Formula & Space group & Case & Theory & Remark & Energy difference ΔE relative to the calculation started from ferromagnetic (FM) order [meV per Co atom] \\
\hline
ScCoC & P4₂/mmc & AFM, alternating (001) planes & DFT (r2SCAN) & doubtful: it includes the strain energy of another functional's geometry & 89.86 \\